| formula | symmetry | case | functional | remark | result |
|---|---|---|---|---|---|
| Bi2TeO6 | P2_1/c | missing Te atom (v_Te), at the chemical potentials of the host's decomposition phases | r2SCAN with HSE06 band edges | - | defect formation energy at the valence band maximum (q = +1) 2.90 eV; defect formation energy at the valence band maximum (q = -1) 6.77 eV; defect formation energy at the valence band maximum (q = -2) 8.51 eV; defect formation energy at the valence band maximum (q = -3) 10.66 eV |
| In3GaO6 | R-3 | Si-for-Ga substitution (Si_Ga), Wyckoff 3a (0, 0, 0), at the chemical potential limit that most favors the defect | r2SCAN with HSE06 band edges | - | defect formation energy at the valence band maximum (q = +1) -2.49 eV; defect formation energy at the valence band maximum (q = 0) 0.48 eV |
| tetragonal silicon(IV) sulfide | - | missing Si atom (v_Si), at the defect's most favorable μ limit | r2SCAN with HSE06 band edges | further charges may be stable | defect formation energy at the valence band maximum (q = -3) 11.33 eV; defect formation energy at the valence band maximum (q = -4) 15.14 eV |
| α-NaFeO2-type potassium bismuth disulfide | - | missing Bi atom (v_Bi), at the defect's most favorable μ limit | r2SCAN+rVV10 with HSE06 band edges | further charges may be stable | defect formation energy at the valence band maximum (q = +1) 1.06 eV; defect formation energy at the valence band maximum (q = 0) 2.73 eV; defect formation energy at the valence band maximum (q = -1) 3.58 eV; defect formation energy at the valence band maximum (q = -3) 5.26 eV |
| AgBiS2 | R-3m | Pb on Bi's site, in the growth that favours it most | r2SCAN with HSE06 band edges | - | defect formation energy at the valence band maximum (q = 0) 0.50 eV; defect formation energy at the valence band maximum (q = -1) 0.50 eV |
| Sc2(SeO3)3 | P63/m | C on O's site, site 12i at 0.17 0.75 0.58, in the growth that favours it most | r2SCAN with HSE06 band edges | further charges may be stable | defect formation energy at the valence band maximum (q = +3) -0.36 eV; defect formation energy at the valence band maximum (q = +2) 0.88 eV; defect formation energy at the valence band maximum (q = +1) 2.97 eV; defect formation energy at the valence band maximum (q = 0) 5.83 eV; defect formation energy at the valence band maximum (q = -1) 9.57 eV; defect formation energy at the valence band maximum (q = -2) 13.37 eV |
| 2H-barium nickel trioxide | - | Ni self-interstitial (Ni_i), at the defect's most favorable μ limit | r2SCAN with HSE06 band edges | - | defect formation energy at the valence band maximum (q = +1) -0.33 eV; defect formation energy at the valence band maximum (q = -1) 4.33 eV; defect formation energy at the valence band maximum (q = -2) 7.00 eV |
| YSnF7 | P21/c | Sn on Y's site, in the growth that favours it most | r2SCAN with HSE06 band edges | - | defect formation energy at the valence band maximum (q = +1) -4.23 eV; defect formation energy at the valence band maximum (q = -1) 5.91 eV |
| Ag2Al2SeS3 | C2 | F-for-S substitution (F_S), Wyckoff 4c, x = 0.25, y = 0.27, z = 0.7, in the chemical potential limit that most favors the defect | r2SCAN with HSE06 band edges | - | defect formation energy at the valence band maximum (q = +1) 0.09 eV; defect formation energy at the valence band maximum (q = -1) 4.29 eV |
| rhombohedral dibismuth triselenide | R-3m | Pb-for-Bi substitution (Pb_Bi), at the defect's most favorable μ limit | r2SCAN+rVV10 with HSE06 band edges | - | defect formation energy at the valence band maximum (q = 0) 0.61 eV; defect formation energy at the valence band maximum (q = -1) 0.61 eV |
| Rb2PtCl6 | Fm-3m | interstitial Pt, in the growth that favours it most | r2SCAN+rVV10 with HSE06 band edges | further charges may be stable | defect formation energy at the valence band maximum (q = -2) 7.18 eV |
| LaBiCu2O2S2 | P4mm | N-for-S substitution (N_S), Wyckoff 1a (0, 0, 0.51), at the chemical potential limit that most favors the defect | r2SCAN with HSE06 band edges | - | defect formation energy at the valence band maximum (q = +1) 2.73 eV; defect formation energy at the valence band maximum (q = 0) 3.23 eV; defect formation energy at the valence band maximum (q = -1) 3.93 eV |
| Hg2ZnS3 | Cmc21 | S on Hg's site, in the growth that favours it most | r2SCAN with HSE06 band edges | further charges may be stable | defect formation energy at the valence band maximum (q = +2) 0.81 eV; defect formation energy at the valence band maximum (q = +1) 1.03 eV; defect formation energy at the valence band maximum (q = 0) 1.59 eV |
| anatase titanium(IV) oxide | I4_1/amd | Cl-for-O substitution (Cl_O), at the defect's most favorable μ limit | r2SCAN with HSE06 band edges | further charges may be stable | defect formation energy at the valence band maximum (q = 0) 2.06 eV |
| Bi25GaO39 | P1 | H interstitial (H_i), at the defect's most favorable μ limit | r2SCAN with HSE06 band edges | - | defect formation energy at the valence band maximum (q = +1) -1.38 eV; defect formation energy at the valence band maximum (q = -1) 3.99 eV |
| scheelite lutetium orthoniobate | I4_1/a | Nb antisite on the Lu site (Nb_Lu), at the defect's most favorable μ limit | r2SCAN with HSE06 band edges | further charges may be stable | defect formation energy at the valence band maximum (q = +2) -6.22 eV |
| phosphoric anhydride | Fdd2 | H interstitial (H_i), at the defect's most favorable μ limit | r2SCAN with HSE06 band edges | - | defect formation energy at the valence band maximum (q = +1) -2.75 eV; defect formation energy at the valence band maximum (q = 0) 2.61 eV; defect formation energy at the valence band maximum (q = -1) 6.44 eV |
| AgCdAlTe3 | Cm | Cd antisite on the Ag site (Cd_Ag), at the defect's most favorable μ limit | r2SCAN+rVV10 with HSE06 band edges | - | defect formation energy at the valence band maximum (q = +1) -0.24 eV; defect formation energy at the valence band maximum (q = 0) 1.07 eV; defect formation energy at the valence band maximum (q = -1) 2.81 eV |
| elemental silicon | - | Al interstitial (Al_i), at the defect's most favorable μ limit | r2SCAN with HSE06 band edges | further charges may be stable | defect formation energy at the valence band maximum (q = +3) 2.87 eV; defect formation energy at the valence band maximum (q = +2) 2.24 eV; defect formation energy at the valence band maximum (q = +1) 2.22 eV; defect formation energy at the valence band maximum (q = 0) 3.34 eV |
| MgCd2Te3 | Cc | Ni-for-Mg substitution (Ni_Mg), at the defect's most favorable μ limit | r2SCAN+rVV10 with HSE06 band edges | - | defect formation energy at the valence band maximum (q = +2) 0.99 eV; defect formation energy at the valence band maximum (q = +1) 0.63 eV; defect formation energy at the valence band maximum (q = 0) 0.81 eV; defect formation energy at the valence band maximum (q = -1) 2.27 eV; defect formation energy at the valence band maximum (q = -2) 4.75 eV |
| Ag2CdGeTe2Se2 | C2 | Al-for-Ge substitution (Al_Ge), at the defect's most favorable μ limit | r2SCAN+rVV10 with HSE06 band edges | - | defect formation energy at the valence band maximum (q = 0) 1.00 eV; defect formation energy at the valence band maximum (q = -1) 1.06 eV |
| Ba4MgSi2N6 | Fddd | P-for-Si substitution (P_Si), at the defect's most favorable μ limit | r2SCAN with HSE06 band edges | - | defect formation energy at the valence band maximum (q = +1) -1.67 eV; defect formation energy at the valence band maximum (q = 0) 0.87 eV; defect formation energy at the valence band maximum (q = -1) 4.22 eV |
| Bi2OS2 | P4/nmm | Ho-for-Bi substitution (Ho_Bi), Wyckoff 2c, x = 0.25, y = 0.25, z = 0.09, in the chemical potential limit that most favors the defect | r2SCAN+rVV10 with HSE06 band edges | - | defect formation energy at the valence band maximum (q = 0) 0.47 eV |
| Cu2CdGeSe2S2 | C2 | F on Se's site, in the growth that favours it most | r2SCAN with HSE06 band edges | - | defect formation energy at the valence band maximum (q = +1) 0.62 eV; defect formation energy at the valence band maximum (q = -1) 2.46 eV |